DFT results

LaYO3(100) deposited on BiOI(001) by r2SCAN+rVV10 with HSE06 band edges → valence band step from the substrate to the film 0.44 eV